Simulation summary

| Compound | Space group | Method | Volume [Å³ per atom] |
|---|---|---|---|
| ThRhC2 | #38 | r2SCAN | 14.5 |